Simulation summary

When Ir2Zn3Sn2 in #194 is calculated with DFT-r2SCAN, the energy above hull is 7 meV/atom, the cohesive energy is 3.88 eV/atom, the states at Fermi level is 0.41 per eV per atom, the unenhanced Sommerfeld coefficient is 6.79 mJ/(mol K²), the density is 10.99 g/cm³ and the formation energy with spin-orbit coupling is -0.270 eV/atom.